First-principles data

formula	space group	theory	formation energy [eV/atom]
rhombohedral AtBr2Na	R-3m	r2SCAN+rVV10	-0.92